DFT results

[r²SCAN+rVV10] barium disilicide [Fd-3m]: total spin moment = 0.00 μB/formula unit
[PBEsol+SOC] Fe3Ni [P2/m]: total magnetic moment = 8.14 μB/formula unit